DFT results

At the TM level, AlCd3Pt4 (No. 139) shows a volume of the conventional unit cell of 258.3 Å³, a number of formula units Z of 2 and a volume per atom of 16.14 Å³.
At the r2SCAN+rVV10 level, SnCrAuTe5 (No. 10) shows a unit cell volume of 924.2 Å³ and a number of atoms in the cell of 32.
At the r²SCAN level, Ti5O (No. 15) shows a unit cell volume (24 atoms) of 356.8 Å³.
According to PET-OMAD-S (machine-learned potential), Zn7SSe6 (No. 44) has a cell volume V of 612.9 Å³ and a number of atoms in the cell of 28.
According to r2SCAN+rVV10, U3Tl2RbS8 (No. 160) has a unit-cell volume (hexagonal axes, Z = 3) of 1322 Å³.
According to GGA-PBEsol, alpha′-InAg3 has a conventional cell volume (4 atoms) of 70.74 Å³.
According to SCAN, hydrophilite (calcium chloride) has a volume of the conventional unit cell (Z = 2) of 166.9 Å³.
According to r²SCAN, BaCuSn2 (Cmcm) has a volume of the conventional unit cell (16 atoms) of 437.9 Å³.
At the HSEsol level, Cu2Sb-type dimanganese antimonide shows a cell volume (6 atoms) of 116.9 Å³.
According to HSE, LaTiSbO6 (P312) has a cell volume (9 atoms) of 121.9 Å³ and a volume per atom of 13.54 Å³.
According to GGA-PBEsol, A15 W3Si has a volume of the conventional unit cell of 117.9 Å³ and a number of atoms in the cell of 8.
According to non-SCC DFTB (tight binding), Si5C3 (I-42m) has a unit-cell volume of 227.5 Å³ and a number of atoms in the cell of 16.
At the PET-OMat-S (machine-learned potential) level, CaCs2TeS (No. 46) shows a unit-cell volume of 903.4 Å³ and a number of atoms in the cell of 20.
According to GGA-PBEsol, Sn3PbSe4 (No. 65) has a conventional cell volume (Z = 2) of 428.9 Å³ and a volume per atom of 26.80 Å³.
According to r2SCAN+rVV10, VSe5 (No. 12) has a unit cell volume of 580.3 Å³, a number of formula units Z of 4 and a volume per atom of 24.18 Å³.
According to r2SCAN+rVV10, CdMgS2 (No. 122) has a volume of the unit cell of 379.2 Å³, a number of formula units Z of 4 and a volume per atom of 23.70 Å³.
According to r2SCAN+rVV10+SOC, InSn2 (I4/mmm) has a unit cell volume of 158.6 Å³ and a number of formula units Z of 2.
At the GGA-PBEsol level, Cu3Au (No. 139) shows a unit cell volume (Z = 2) of 102.6 Å³.
According to r2SCAN+rVV10, HgBiCsTe3 (No. 63) has a conventional cell volume (Z = 4) of 894.0 Å³.
According to r²SCAN, Mg3CaAs2N6 (No. 1) has a cell volume of 152.6 Å³ and a number of formula units Z of 1.
At the r²SCAN level, Zr2Ge3 (No. 59) shows a cell volume V of 372.4 Å³ and a number of atoms in the cell of 20.
At the r²SCAN level, Ga2Fe2RhIrHf2 (No. 115) shows a volume of the conventional unit cell of 115.0 Å³ and a number of atoms in the cell of 8.
According to r²SCAN, Sn3Sc7C2 (No. 65) has a cell volume (Z = 2) of 464.6 Å³.
At the MACE-MPA-0 (machine-learned potential) level, InSc2N3 (No. 164) shows a volume of the conventional unit cell of 72.03 Å³, a number of formula units Z of 1 and a volume per atom of 12.00 Å³.